Simulation summary

| compound | space group | method | remark | result |
|---|---|---|---|---|
| Mo4RhPt3 | Amm2 | r²SCAN | - | conventional cell volume 239.2 Å³; number of formula units Z 2 |
| Hf2ZrVN4 | Pmmm | r²SCAN | - | conventional cell volume 89.77 Å³; number of formula units Z 1 |
| Mg6AuIn2 | P-62m | r²SCAN | - | conventional cell volume (Z = 1) 193.4 Å³ |
| Cs3GaCl6 | F-43m | r²SCAN | - | conventional cell volume (80 atoms) 2796 Å³; volume per atom 34.95 Å³ |
| NbTeI3 | P2/c | r²SCAN+rVV10 | - | conventional cell volume (20 atoms) 714.4 Å³ |
| CaF2 | P42/mnm | GGA-PBE | - | conventional cell volume 98.24 Å³; number of atoms in the cell 6; volume per atom 16.37 Å³ |
| Zr6PtSb2 | P-62m | rev-vdW-DF2 | - | conventional cell volume (9 atoms) 195.9 Å³; volume per atom 21.77 Å³ |
| LuZn4 | I4/mmm | HSE03 | - | conventional cell volume (10 atoms) 174.5 Å³; volume per atom 17.45 Å³ |
| Li8Sb2O9 | P-1 | r²SCAN | - | conventional cell volume (19 atoms) 182.4 Å³; volume per atom 9.600 Å³ |
| Ruddlesden-Popper Ba2SnO4 | - | GGA-PBE | - | conventional cell volume (Z = 2) 236.8 Å³; volume per atom 16.91 Å³ |
| Ca2NI | P63/mmc | HSE | - | conventional cell volume (Z = 2) 182.1 Å³ |
| Ba4GeTe2 | I-42d | r²SCAN+rVV10 | - | conventional cell volume 1100 Å³; number of formula units Z 4; volume per atom 39.27 Å³ |
| CdBe3S3Se | Pmm2 | LDA | - | conventional cell volume 133.0 Å³; number of formula units Z 1 |
| LiGaTi2O6 | R3 | r²SCANh | - | conventional cell volume (hexagonal axes, Z = 3) 294.3 Å³ |
| YIn5O9 | Cm | GGA-PBEsol | - | conventional cell volume (30 atoms) 375.3 Å³ |
| KCuPS4 | I-4 | PET-OMat-S (machine-learned potential) | - | conventional cell volume 363.0 Å³; number of formula units Z 2 |
| Ti3Ga3Al2 | Pmmm | mBEEF | - | conventional cell volume (Z = 1) 123.7 Å³; volume per atom 15.47 Å³ |
| In3P2As | P3m1 | LDA | - | conventional cell volume (Z = 1) 154.0 Å³; volume per atom 25.67 Å³ |
| WReO4 | P21212 | r²SCAN+U | - | conventional cell volume 128.4 Å³; number of formula units Z 2 |
| Rb2SiBrF5 | P4/nmm | r²SCAN+rVV10 | - | conventional cell volume (18 atoms) 369.4 Å³ |
| Ba16O15Se | Im-3m | r²SCAN0 | - | conventional cell volume 1407 Å³; number of atoms in the cell 64 |
| CoCu7 | Fm-3m | HSE | not the ground state; doubtful | conventional cell volume 387.4 Å³; number of formula units Z 4 |
| MnWO4 | F-43m | HSE | - | conventional cell volume 664.1 Å³; number of atoms in the cell 24 |
| Pt3Sc2Te3 | Imm2 | r²SCAN | - | conventional cell volume 380.8 Å³; number of atoms in the cell 16 |
| In3GaAlPAs4 | Cm | r²SCAN | - | conventional cell volume (20 atoms) 510.0 Å³ |
| In3GaN2As2 | Fmm2 | GGA-PBEsol | - | conventional cell volume 634.5 Å³; number of atoms in the cell 32 |
| InCu3 | P-6m2 | GGA-PBEsol | - | conventional cell volume 57.03 Å³; number of formula units Z 1 |
| MgZn5Se2Te4 | P3m1 | PET-OMat-S (machine-learned potential) | - | conventional cell volume 340.0 Å³; number of atoms in the cell 12 |
| VIrAl | P63/mmc | GGA-PBE | - | conventional cell volume (6 atoms) 84.42 Å³ |
| LuGa28Al3O48 | P1 | r²SCANh | - | conventional cell volume 834.4 Å³; number of atoms in the cell 80 |
| ZrTaSnSe6 | P3m1 | rVV10 | - | conventional cell volume (Z = 1) 227.7 Å³; volume per atom 25.30 Å³ |
| Cs5Cd2F9 | I4/mmm | r²SCAN | - | conventional cell volume (Z = 2) 704.3 Å³; volume per atom 22.01 Å³ |